DFT results

- TbRh2Ge2 (I4/mmm, No. 139): DFT-r2SCAN electrons per atom (filled shells, Tb 5d) 2.1, band centre from the Fermi level (filled shells, Tb 5d) -2.90 eV, electrons per atom (filled shells, Rh 4d) 8.3, band centre from the Fermi level (filled shells, Rh 4d) -3.16 eV, electrons per atom (filled shells, Ge 4s) 1.3, band centre from the Fermi level (filled shells, Ge 4s) -9.73 eV
- Ca3Au9Sb2 (Immm): DFT-r2SCAN electrons per atom (filled shells, Au 5d) 9.8, band centre from the Fermi level (filled shells, Au 5d) -4.54 eV, electrons per atom (filled shells, Sb 5s) 1.8, band centre from the Fermi level (filled shells, Sb 5s) -9.56 eV, electrons per atom (filled shells, Sb 5p) 3.8, band centre from the Fermi level (filled shells, Sb 5p) -3.76 eV
- Ba2RuAgN (P4/mmm, No. 123): r2SCAN+rVV10 electrons per atom (filled shells, Ba 5p) 6.0, band centre from the Fermi level (filled shells, Ba 5p) -13.52 eV, electrons per atom (filled shells, Ru 4d) 7.2, band centre from the Fermi level (filled shells, Ru 4d) -1.74 eV, electrons per atom (filled shells, Ag 4d) 9.9, band centre from the Fermi level (filled shells, Ag 4d) -4.86 eV
- Sr3GdRhO6 (R-3c, No. 167): DFT-r2SCAN electrons per atom (filled shells, O 2p) 5.1, band centre from the valence band top (filled shells, O 2p) -2.98 eV
- C10H13BrO4S (P-1, No. 2): r2SCAN+rVV10 electrons per atom (filled shells, S 3p) 1.7, band centre from the valence band top (filled shells, S 3p) -6.45 eV, electrons per atom (filled shells, Br 4p) 5.1, band centre from the valence band top (filled shells, Br 4p) -1.50 eV
- LiAgF4 (C2/c, No. 15): DFT-r2SCAN electrons per atom (filled shells, Ag 4d) 8.9, band centre from the valence band top (filled shells, Ag 4d) -3.00 eV, electrons per atom (filled shells, F 2p) 5.6, band centre from the valence band top (filled shells, F 2p) -2.19 eV
- Rb2OsO2F4 (C2/m, No. 12): DFT-r2SCAN electrons per atom (filled shells, F 2p) 5.6, band centre from the valence band top (filled shells, F 2p) -4.26 eV
- CaBi4Cu3O12 (Im-3): r2SCAN+U electrons per atom (filled shells, O 2p) 5.0, band centre from the Fermi level (filled shells, O 2p) -3.75 eV